DFT results

1. monoclinic MgB12C2: DFT (r2SCAN) one-dimensional rms displacement of Mg atoms at 298 K 0.076 Å, one-dimensional rms displacement of B atoms at 298 K 0.055 Å, one-dimensional rms displacement of C atoms at 298 K 0.052 Å